DFT results

Crystal	Symmetry	Functional	Result
intermetallic W₄ReMo₃Sn₄	#38	PET-MAD-S 1.6 (machine-learned potential)	volume of the unit cell 448.9 Å³; number of formula units Z 2
Sc₂AlSi₂ (scandium aluminum silicide)	#71	HSE06 hybrid DFT	volume of the unit cell (Z = 2) 174.4 Å³; volume per atom 17.44 Å³
intermetallic UCo₄Pb	#216	DFT (PBEsol)	volume of the unit cell (24 atoms) 330.9 Å³
Y3Pt5	Cmcm	r2SCAN meta-GGA	volume of the unit cell (32 atoms) 630.1 Å³
MgAl2Se4	P-42m	r2SCAN+rVV10	volume of the unit cell 174.4 Å³; number of formula units Z 1
NiZnSi (nickel zinc silicide)	#74	HSE06 hybrid DFT	volume of the unit cell 166.8 Å³; number of atoms in the cell 12
Ti₂N₂BrF	#99	r2SCAN+rVV10	volume of the unit cell 106.0 Å³; number of formula units Z 1
Sr₄CdCuP₂As₂	#6	DFT (PBEsol)	volume of the unit cell (10 atoms) 272.7 Å³